[r2SCAN] Se in place of Ge or Si at the interface of C49-TiSi2(010) on Si0.5Ge0.5(001), 1.62×10¹⁴ per cm² (remark: a lone dopant may differ; an idealized interface; this method failed its lab check): interfacial segregation energy relative to bulk Si0.5Ge0.5 = -2.86 eV, dopant segregation energy, C49-TiSi2 bulk to interface = -2.63 eV, ΔE(Si0.5Ge0.5 → C49-TiSi2) for the dopant, bulk to bulk = -0.23 eV
[r2SCAN] Pd substituting for Co at the type-B CoSi2(111)/Si(111) interface, 0.65×10¹⁴ cm⁻² (remark: the contact is strongly strained; an idealized interface; this method failed its lab check): interfacial segregation energy relative to bulk CoSi2 = 0.52 eV
[r2SCAN] Al(001) contact on As-terminated GaAs(001) with As replaced by S at the interface, 1.56×10¹⁴ cm⁻² (remark: the reference site may not be converged; an idealized interface; this method failed its lab check on Si and Ge): interfacial segregation energy relative to bulk GaAs = -0.95 eV
[r2SCAN] Si(111)/NiSi(100) heterointerface with In atoms occupying Si sites, 0.65×10¹⁴ cm⁻² (remark: the contact is strongly strained; the reference site may not be converged; an idealized interface; this method failed its lab check): segregation energy relative to bulk silicon = -1.16 eV, interfacial segregation energy relative to bulk NiSi = -0.78 eV
[r2SCAN] B replacing Ge or Si at the interface between Ge and the Si(001) substrate, 1.69×10¹⁴ cm⁻²: segregation energy relative to bulk silicon = -0.35 eV, segregation energy relative to bulk germanium = 0.11 eV, partition energy ΔE_part (in Ge relative to in Si) = -0.46 eV
[r2SCAN] H as an interstitial at the interface of SiO2 on Si(111), abrupt model, 0.65×10¹⁴ per cm² (remark: another sort of site lies lower; an idealized interface; this method failed its lab check): segregation energy relative to bulk silicon = -0.30 eV, upward shift of the SiO2 band edges relative to silicon caused by the dopant = 0.00 eV
[HSE06] Si/Si0.75Ge0.25(001) heterostructure with B replacing an interfacial Ge or Si atom, 1.66×10¹⁴ cm⁻² (remark: the alloy is an ordered stand-in): interfacial segregation energy relative to bulk Si0.75Ge0.25 = -0.01 eV, segregation energy relative to bulk silicon = -0.11 eV, dopant energy in bulk Si relative to bulk Si0.75Ge0.25 = 0.10 eV
[HSE06] Se substituting for Ge or Si at the Si0.75Ge0.25/Si(001) heterointerface, 1.69×10¹⁴ cm⁻² (remark: the alloy is an ordered stand-in): segregation energy relative to bulk silicon = -0.05 eV, interfacial segregation energy relative to bulk Si0.75Ge0.25 = 0.01 eV, ΔE for impurity transfer (bulk Si → bulk Si0.75Ge0.25) = -0.06 eV
[r2SCAN] Si(001)/NiSi(212) heterointerface with Al atoms occupying Si sites, 1.69×10¹⁴ cm⁻² (remark: a nearly equal site gives another shift; the contact is strongly strained; an idealized interface; this method failed its lab check): segregation energy relative to bulk silicon = -1.53 eV, interfacial segregation energy relative to bulk NiSi = -0.26 eV, ΔE for impurity transfer (bulk Si → bulk NiSi) = -1.26 eV
[HSE06] Ti substituting for Ni at the type-B NiSi2(111)/Si(111) interface, 1.95×10¹⁴ cm⁻² (remark: another sort of site lies lower; an idealized interface; the same calculation in r2SCAN failed its lab check): interfacial segregation energy relative to bulk NiSi2 = 0.14 eV, electron barrier change due to interface doping, ΦBn(doped) − ΦBn(clean) = -0.65 eV
[r2SCAN] Tl in place of Ge or Si at the interface of Si0.75Ge0.25 on Si(001), 1.69×10¹⁴ per cm² (remark: the alloy is an ordered stand-in): segregation energy relative to bulk silicon = -0.12 eV, interfacial segregation energy relative to bulk Si0.75Ge0.25 = 0.05 eV, ΔE for impurity transfer (bulk Si → bulk Si0.75Ge0.25) = -0.17 eV
[r2SCAN] Sn in place of Ga at the interface of Pt(001) on GaAs(001), 1.56×10¹⁴ per cm² (remark: the reference site may not be converged; a lone dopant may differ; an idealized interface; this method failed its lab check on Si and Ge): interfacial segregation energy relative to bulk GaAs = -1.42 eV